DFT results

compound  symmetry  functional  result
Zr7Ir3  P63mc  r2SCAN meta-GGA  energy above hull (E_hull) 28 meV per atom; crystal binding energy relative to isolated atoms 6.78 eV atom⁻¹; electronic DOS g(EF) 0.85 per eV per atom; bare Sommerfeld coefficient 19.9 mJ/(mol K²); crystal density 9.52 g/cm3; energy of formation including the spin-orbit interaction -0.662 eV atom⁻¹
B4 Mg1 Ti1  P6/mmm, no. 191  r2SCAN meta-GGA  energy above hull (E_hull) 24 meV per atom; crystal binding energy relative to isolated atoms 5.82 eV atom⁻¹; electronic DOS g(EF) 0.13 per eV per atom; bare Sommerfeld coefficient 1.86 mJ/(mol K²); crystal density 3.52 g/cm3
TaMo2  Cmcm  r2SCAN meta-GGA  energy above hull (E_hull) 7 meV per atom; crystal binding energy relative to isolated atoms 6.58 eV atom⁻¹; electronic DOS g(EF) 0.41 per eV per atom; bare Sommerfeld coefficient 2.88 mJ/(mol K²); crystal density 12.64 g/cm3; energy of formation including the spin-orbit interaction -0.180 eV atom⁻¹
BaIr2In3  Cmcm  r2SCAN meta-GGA  energy above hull (E_hull) 5 meV per atom; crystal binding energy relative to isolated atoms 4.32 eV atom⁻¹; electronic DOS g(EF) 0.45 per eV per atom; bare Sommerfeld coefficient 6.42 mJ/(mol K²); crystal density 10.17 g/cm3; energy of formation including the spin-orbit interaction -0.399 eV atom⁻¹
Mg2 Pd8 Zn1  P4/mmm, no. 123  r2SCAN meta-GGA  energy above hull (E_hull) 92 meV per atom; crystal binding energy relative to isolated atoms 3.81 eV atom⁻¹; electronic DOS g(EF) 0.80 per eV per atom; bare Sommerfeld coefficient 20.8 mJ/(mol K²); crystal density 9.39 g/cm3
La3 Pt8 Y1  R3m, no. 160  r2SCAN meta-GGA  energy above hull (E_hull) 24 meV per atom; crystal binding energy relative to isolated atoms 6.27 eV atom⁻¹; electronic DOS g(EF) 0.28 per eV per atom; bare Sommerfeld coefficient 8.0 mJ/(mol K²); crystal density 14.57 g/cm3; energy of formation including the spin-orbit interaction -1.135 eV atom⁻¹
Ru1 Ti2 V3  R-3m, no. 166  r2SCAN meta-GGA  energy above hull (E_hull) 32 meV per atom; crystal binding energy relative to isolated atoms 5.21 eV atom⁻¹; electronic DOS g(EF) 0.61 per eV per atom; bare Sommerfeld coefficient 8.64 mJ/(mol K²); crystal density 6.56 g/cm3
Co1 Pt4 V5  P4/mmm, no. 123  r2SCAN meta-GGA  energy above hull (E_hull) 58 meV per atom; crystal binding energy relative to isolated atoms 5.60 eV atom⁻¹; electronic DOS g(EF) 0.69 per eV per atom; bare Sommerfeld coefficient 16.2 mJ/(mol K²); crystal density 13.21 g/cm3; energy of formation including the spin-orbit interaction -0.513 eV atom⁻¹